Calculated properties

Calculations on triclinic Al3Ga5GeO14 in #1 with DD-r2SCANH with spin-orbit coupling yield an excess of the smallest direct bandgap over the fundamental bandgap at the DD-r2SCANH level of 0.08 eV. Calculations on MgCdZn2Te4 in Cm with DD-r2SCANH with spin-orbit coupling yield an excess of the smallest direct bandgap over the fundamental bandgap at the DD-r2SCANH level of 0.00 eV.